compound  symmetry  method  result
PtCa2Ge2  C2/m  r2SCAN  energy above hull 1 meV/atom; cohesive energy 4.42 eV/atom; states at Fermi level 0.32 per eV per atom; unenhanced Sommerfeld coefficient 3.80 mJ/(mol K²); density 6.44 g/cm³; formation energy with spin-orbit coupling -0.891 eV/atom
ZnCu3Ca3  Cmcm  r2SCAN  energy above hull 0.0 meV/atom; cohesive energy 2.93 eV/atom; states at Fermi level 0.51 per eV per atom; unenhanced Sommerfeld coefficient 8.33 mJ/(mol K²); density 4.15 g/cm³
In3Au4Ba  P4/mmm  r2SCAN  energy above hull 97 meV/atom; cohesive energy 3.30 eV/atom; states at Fermi level 0.36 per eV per atom; unenhanced Sommerfeld coefficient 6.80 mJ/(mol K²); density 10.39 g/cm³; formation energy with spin-orbit coupling -0.423 eV/atom
Zn4MgGe  F-43m  r2SCAN  energy above hull 161 meV/atom; cohesive energy 1.84 eV/atom; states at Fermi level 0.42 per eV per atom; unenhanced Sommerfeld coefficient 5.94 mJ/(mol K²); density 6.09 g/cm³